DFT results

formula & space group & system & method & result \\
\hline
FeCu$_2$O$_4$ & I4$_1$/amd & - & r2SCAN+U & interband ε2 (3 eV) 7.7; interband ε2 (5 eV) 2.2 \\
Au$_2$RhCa$_8$ & C2/m & - & r²SCAN & field gradient Vzz (Rh) -4.32 ×10²¹ V/m²; field gradient's asymmetry (Rh) 0.46 \\
Al$_5$InN$_4$As$_2$ & R3 & (0001) plane strained biaxially by +1.6% & HSE & calculated band gap 1.54 eV \\
FeCo4Al & C2/m & - & r²SCAN & density 7.72 g/cm³; energy above competing phases 58 meV/atom; cohesive energy 4.73 eV/atom; states at Fermi level 0.73 per eV per atom \\
Pt$_7$TiGe$_2$ & I4/mmm & - & r²SCAN & wavelength (dip in reflectance) 450 nm; reflectance (dip in reflectance) 56 % \\
GaAs–In$_{0.125}$Al$_{0.1875}$Ga$_{0.6875}$As heterointerface on a (001) GaAs substrate & - & - & HSE06 with spin–orbit coupling & electron barrier from the first layer into the second 0.0319 eV; hole barrier from the first layer into the second 0.0474 eV; calculated first layer's gap 1.30 eV; calculated second layer's gap 1.38 eV \\
WC-type ZrS & - & - & r²SCAN & shear modulus 92.4 GPa; Young's modulus 229 GPa; Poisson ratio 0.24; density 5.72 g/cm³; hydrostatic bulk modulus 146 GPa; universal anisotropy index 0.55 \\
Au$_2$ZnO$_4$ & I4$_1$/amd & T = 600 K & r²SCAN & lattice thermal conductivity (a) 6.2 W/(m K); lattice thermal conductivity (b) 6.2 W/(m K); lattice thermal conductivity (c) 0.93 W/(m K) \\
LiAg2InCl6 & R3 & - & PET-MAD-S 1.6 (machine-learned potential) & volume 22.8 Å³ per atom \\
X2-Y$_2$SiO$_5$ & - & neutral vacant Si site, in the silicon-rich limit & r²SCAN & change of net moment 0.0 μB \\
Mn$_6$CN$_2$ & P$\bar{3}$1m & - & PBEsol+DMFT & largest lasting moment of a d shell in the paramagnet 2.227 μB; largest instantaneous moment of a d shell 2.838 μB \\
CuYCaTe$_2$Se & Cmcm & p-type transport & HSE06 with spin–orbit coupling & highest power factor over relaxation time (with a coefficient of at least 100 microvolt per K, 300 K) 2.2 ×10¹⁰ W/(m K² s); highest power factor over relaxation time (with a coefficient of at least 100 microvolt per K, 600 K) 14 ×10¹⁰ W/(m K² s) \\